MgCdZn2Se2S2 (space group C2), -1.5% biaxial strain in the (001) plane
functional: HSE
distance from Se to its farthest first-shell neighbor: 2.615 Å
perpendicular strain ε⊥ along the (001) normal: 1.632 %

BiSe2 (space group C2/m), -0.75% biaxial strain in the (001) plane
functional: r2SCAN+D3(BJ)
distance from Se to its farthest first-shell neighbor: 2.946 Å
perpendicular strain ε⊥ along the (001) normal: 0.642 %